With r2SCAN+rVV10, we obtain for KPd$_2$Se$_3$ (space group No. 166) a unit cell volume (hexagonal axes, 36 atoms) of 886.3 Å³ and a volume per atom of 24.62 Å³. With r2SCAN+rVV10, we obtain for Li2PBiO6 (space group R3) a unit-cell volume (hexagonal axes, Z = 3) of 299.5 Å³. Calculations on alpha-molybdenum disilicide with r²SCAN yield a volume of the unit cell of 80.16 Å³ and a number of atoms in the cell of 6. With PBEsol, we obtain for InSbO$_2$ (space group No. 166) a unit cell volume (hexagonal axes, 12 atoms) of 191.1 Å³. With PET-OMAD-S (machine-learned potential), we obtain for Sn$_3$GeSb$_4$ (space group No. 164) a unit cell volume of 218.1 Å³, a number of formula units Z of 1 and a volume per atom of 27.26 Å³. Calculations on RbAu$_2$ (space group No. 51) with r2SCAN+rVV10 yield a cell volume of 162.6 Å³ and a number of formula units Z of 2. With r²SCAN, we obtain for Hf$_2$TaSn (space group No. 63) a cell volume of 326.8 Å³, a number of formula units Z of 4 and a volume per atom of 20.43 Å³. With SevenNet-l3i5 (machine-learned potential), we obtain for HfGa2-type TiAl$_2$ a cell volume of 382.7 Å³ and a number of atoms in the cell of 24. Calculations on MgAl$_2$GeN$_4$ (space group No. 121) with PET-MAD-S 1.6 (machine-learned potential) yield a unit-cell volume (Z = 2) of 177.0 Å³. With PBE, we obtain for aluminum a unit-cell volume (4 atoms) of 65.73 Å³. Calculations on TiMoAl$_4$ (space group No. 74) with r²SCAN yield a cell volume (Z = 4) of 368.7 Å³. With r²SCAN, we obtain for Lu$_3$O (space group No. 182) a conventional cell volume of 167.7 Å³ and a number of formula units Z of 2. With PET-OMat-S (machine-learned potential), we obtain for ordered Cd$_{0.5}$Hg$_{0.5}$BeTe$_2$ (space group No. 156) a unit cell volume (8 atoms) of 234.6 Å³ and a volume per atom of 29.32 Å³. Calculations on hexagonal close-packed titanium with r²SCAN yield a unit cell volume (2 atoms) of 34.64 Å³ and a volume per atom of 17.32 Å³. Calculations on Mn$_2$ThU$_7$N$_{16}$ (space group No. 99) with r²SCAN yield a conventional cell volume of 320.8 Å³, a number of atoms in the cell of 26 and a volume per atom of 12.34 Å³. Calculations on dipotassium ditelluride (space group No. 55) with PET-OMAD-S (machine-learned potential) yield a volume of the conventional unit cell of 271.0 Å³ and a number of atoms in the cell of 8. Calculations on Y2Hg2In (space group P4/mbm) with PET-OMAD-S (machine-learned potential) yield a cell volume V (10 atoms) of 246.3 Å³ and a volume per atom of 24.63 Å³. With Stillinger-Weber (force field), we obtain for Zn$_6$SSe$_2$Te$_3$ (space group No. 156) a unit-cell volume of 301.9 Å³ and a number of atoms in the cell of 12. With r²SCAN, we obtain for Rb$_3$EuV$_2$O$_8$ (space group No. 164) a volume of the unit cell of 250.0 Å³, a number of atoms in the cell of 14 and a volume per atom of 17.86 Å³. With r2SCAN+rVV10, we obtain for Ti$_{20}$S$_{21}$ (space group No. 25) a unit cell volume of 613.4 Å³ and a number of formula units Z of 1. With rSCAN, we obtain for LaN$_2$ (space group No. 225) a volume of the conventional unit cell (Z = 4) of 198.3 Å³ and a volume per atom of 16.52 Å³. With r2SCAN+rVV10, we obtain for AgBiOCl2 (space group P21/m) a unit-cell volume (Z = 2) of 193.9 Å³ and a volume per atom of 19.39 Å³. With GAM, we obtain for Ta$_4$W (space group No. 87) a unit cell volume (Z = 2) of 177.8 Å³ and a volume per atom of 17.78 Å³. Calculations on tetragonal SZO with r²SCAN yield a unit cell volume of 279.2 Å³ and a number of formula units Z of 4. With PET-OMat-S (machine-learned potential), we obtain for VZr$_2$TaSi$_4$ (space group No. 25) a volume of the conventional unit cell of 133.6 Å³ and a number of formula units Z of 1. Calculations on Ta2PdNi3Al2 (space group P3m1) with PET-OMat-S (machine-learned potential) yield a cell volume V of 114.1 Å³, a number of formula units Z of 1 and a volume per atom of 14.26 Å³. With r²SCAN, we obtain for LiY$_2$CuGe$_2$ (space group No. 59) a unit cell volume (12 atoms) of 233.9 Å³. Calculations on Y3GaSe4S2 (space group P1) with HSE06 yield a cell volume V of 498.5 Å³, a number of formula units Z of 2 and a volume per atom of 24.93 Å³. Calculations on Li$_2$RhGa (space group No. 216) with PBEsol yield a unit cell volume (16 atoms) of 206.4 Å³. With r²SCAN, we obtain for ZrTaN$_3$ (space group No. 73) a cell volume (Z = 16) of 984.8 Å³. Calculations on Rb$_3$Y$_2$Cl$_9$ (space group No. 150) with r2SCAN+rVV10 yield a volume of the unit cell (14 atoms) of 424.6 Å³. Calculations on Ba2SrSnSe4 (space group R-3m) with r2SCAN+rVV10 yield a volume of the unit cell (hexagonal axes) of 777.6 Å³ and a number of atoms in the cell of 24.